First-principles data

Within r2SCAN, mertieite-II (Pd8Sb3) is found to have a Fermi-level DOS including spin-orbit effects of 0.35 per eV per atom. Within r2SCAN, Hf3Fe2Si3 in Cmcm is found to have a Fermi-level DOS including spin-orbit effects of 0.43 per eV per atom and a cohesion energy calculated with SO coupling of 5.86 eV atom⁻¹. HfBeSi in P6_3/mmc was studied in r2SCAN, where its Fermi-level DOS including spin-orbit effects equals 0.10 per eV per atom and its cohesion energy calculated with SO coupling equals 5.51 eV atom⁻¹. Pd6ZnSb in P4/mmm was studied in r2SCAN, where its Fermi-level DOS including spin-orbit effects equals 0.65 per eV per atom. Within r2SCAN, Zr2CTe in P6_3/mmc is found to have a Fermi-level DOS including spin-orbit effects of 0.21 per eV per atom. Sr3SbO6 in R-3 was studied in r2SCAN, where its Fermi-level DOS including spin-orbit effects equals 0.71 per eV per atom. YbNi2H6 in P6/mmm was studied in r2SCAN, where its Fermi-level DOS including spin-orbit effects equals 0.58 per eV per atom. Y8PtP3Te4 in R-3m was studied in r²SCAN+rVV10, where its Fermi-level DOS including spin-orbit effects equals 0.51 per eV per atom. Within r2SCAN, Hf4Al3C6 in P6_3/mmc is found to have a Fermi-level DOS including spin-orbit effects of 0.06 per eV per atom and a cohesion energy calculated with SO coupling of 6.97 eV atom⁻¹. Np2Mo3Si4 in P2_1/c was studied in r2SCAN, where its Fermi-level DOS including spin-orbit effects equals 0.55 per eV per atom. Within r2SCAN, Ba3Ag4Sn2 in C2/m is found to have a Fermi-level DOS including spin-orbit effects of 0.49 per eV per atom. Within r2SCAN, La2Rh3Pt in R-3m is found to have a Fermi-level DOS including spin-orbit effects of 0.56 per eV per atom and a cohesion energy calculated with SO coupling of 5.63 eV atom⁻¹.